Computed values

formula; symmetry; case; method; remark; result
Ag2 Ba1 O2 (100); I4_1/amd; terminated by a half-occupied layer of Ag, with BaAgO2 beneath, from the bulk band edges; r2SCAN meta-GGA; -; CBM depth below vacuum 2.00 eV
Pb6Se5Te; P-3m1; -; vdW-DF-C09; doubtful; effective mass of electrons 0.13 m_e
Al2 Cu1 Ni1; I-4m2; -; DFT (PBEsol); -; K0 150 GPa
F5 K1 Li1 Y1; P2_1/c; -; r2SCAN meta-GGA; -; calculated minimum vertical gap between the valence and conduction bands 8.21 eV
Ba2 O5 Ta1; Pnma; -; r2SCAN meta-GGA; -; ΔHf -3.06 eV per atom
Al1 Au4 Pd5 (100); Cmmm; -; DFT (PBEsol); -; WF 5.20 eV
Au1 I3 Rb1; C2/m; -; r²SCAN+rVV10 shifted to the HSE06 gap; -; "calculated E_onset − Eg 0.07 eV; direct optical absorption onset E_onset at 10 μm⁻¹ 1.18 eV; direct optical absorption coefficient α at λ = 589 nm 35 per μm; maximum theoretical PV efficiency for a 0.5-micrometer-thick absorber (direct absorption only) 27.4 %"
K2NiF4-type Ba2SnO4; -; Ir_{Sn} defect, 1/5 substitution; HLE16; -; "net spin magnetization integrated over the cell 1.002 μB; highest spin moment of any atom 0.603 μB"
C6H13O3PSe; Cc; -; r²SCAN+rVV10 shifted to the HSE06 gap; -; "direct optical absorption onset E_onset at 1 μm⁻¹ 5.59 eV; calculated E_onset − Eg 0.14 eV; direct optical absorption onset E_onset at 10 μm⁻¹ 6.85 eV; direct optical absorption coefficient α at λ = 589 nm 0.00 per μm; maximum theoretical PV efficiency for a 0.5-micrometer-thick absorber (direct absorption only) 0.0 %"
Hf1 Si2 Ta2 Zr1 (100); I4mm; 3.8 Å thick; BEEF-vdW; -; density of states N(E) averaged over approximately EF ± 0.2 eV 1.375 states/eV per atom
Cu1 La1 S2; P2_1/c; Co_{Cu} defect; r²SCAN with HSE06 band edges; -; "number of unpaired electrons in the +1 charge state 3; number of unpaired electrons in the 0 charge state 2; number of unpaired electrons in the -1 charge state 1"
cubic Ir(110)/antifluorite Mg2Si(110) Schottky contact, lattice match 2; -; -; r²SCAN+rVV10 with HSE06 band edges; this method failed a lab check: a barrier's change between two metals on one substrate; "electron Schottky barrier 0.327 eV; hole Schottky barrier 0.210 eV"